Computed values

SevenNet-0 (machine-learned potential) run on rock-salt NbC finished: unit cell volume = 91.41 Å³, number of formula units Z = 4, volume per atom = 11.43 Å³
HSE06 hybrid DFT run on cubic BaSrMgWO₆ (space group F-43m) finished: unit cell volume (40 atoms) = 513.6 Å³
r2SCAN+D4 run on CuHS (space group Pnma) finished: volume of the unit cell = 153.0 Å³, number of formula units Z = 4
r2SCAN meta-GGA run on hexagonal GdCo₃Be₂ (space group P6/mmm) finished: volume of the conventional unit cell = 74.82 Å³, number of atoms in the cell = 6, volume per atom = 12.47 Å³
HSE06 hybrid DFT run on BeInAlTe4 (space group I-4) finished: unit-cell volume (14 atoms) = 427.1 Å³, volume per atom = 30.51 Å³
r2SCAN meta-GGA run on tetragonal Ba₂RuPbO₆ (space group P4/mmm) finished: cell volume = 147.6 Å³, number of atoms in the cell = 10
r2SCAN meta-GGA run on monoclinic Cr₂Ti₂N₅ (space group C2/m) finished: unit cell volume = 176.6 Å³, number of formula units Z = 2
DFT (PBEsol) run on rhombohedral RuTiSi₄ (space group R-3m) finished: volume of the unit cell (hexagonal axes, Z = 3) = 275.3 Å³
DFT (PBEsol) run on A15 V₃Sb (space group Pm-3n) finished: volume of the conventional unit cell = 115.5 Å³, number of formula units Z = 2
r2SCAN meta-GGA run on orthorhombic CdMn₂Te₄ (space group Imma) finished: unit-cell volume (28 atoms) = 828.0 Å³, volume per atom = 29.57 Å³
r2SCAN meta-GGA run on tetragonal ZrAu (space group P4/mmm) finished: cell volume V (Z = 1) = 39.32 Å³
SevenNet-l3i5 (machine-learned potential) run on tetragonal URu₂Si₂ (space group I4/mmm) (remark: not the ground state) finished: conventional cell volume = 163.4 Å³, number of formula units Z = 2
DFT (PBEsol) run on monoclinic Mg₂BN₂Br (space group C2/c) finished: unit cell volume = 368.1 Å³, number of formula units Z = 4, volume per atom = 15.34 Å³
r2SCAN+rVV10 run on Rb6Br5F (space group C2/m) finished: unit cell volume (Z = 2) = 879.4 Å³
PBEsol+D3(BJ) run on tetragonal Rb₂ClBr (space group P4/mmm) finished: volume of the unit cell = 139.7 Å³, number of formula units Z = 1
HSE06 hybrid DFT run on BaMgAg2Au (space group Imm2) finished: conventional cell volume = 255.5 Å³, number of atoms in the cell = 10
optB88-vdW run on zinc-blende GaN finished: cell volume V = 93.56 Å³, number of formula units Z = 4
SevenNet-0 (machine-learned potential) run on orthorhombic Ti₂NbCN₂ (space group Immm) finished: cell volume V (12 atoms) = 123.2 Å³
r2SCAN meta-GGA run on orthorhombic ordered Ga₀.₇₅Al₀.₂₅N (space group Cmmm) finished: unit cell volume = 146.1 Å³, number of atoms in the cell = 16
MACE-MPA-0 (machine-learned potential) run on monoclinic MgGe₄O₉ (space group C2) finished: conventional cell volume (28 atoms) = 333.8 Å³, volume per atom = 11.92 Å³
r2SCAN meta-GGA run on trigonal Ca₆CBi₂ (space group P-3m1) finished: cell volume V = 261.4 Å³, number of formula units Z = 1
r2SCAN meta-GGA run on CdAuO2 (space group P-1) finished: conventional cell volume = 115.4 Å³, number of formula units Z = 2
MEAM (force field) run on B2 NiAl (space group Pm-3m) finished: unit cell volume (2 atoms) = 23.81 Å³
WC run on CrSi2-type WAl₂ finished: cell volume = 137.3 Å³, number of atoms in the cell = 9